According to r2SCAN, harmonic, Sr2C12HF in P-6m2 (element: Sr) has a root-mean-square displacement of Sr along one axis at 298 K by r2SCAN of 0.109 Å.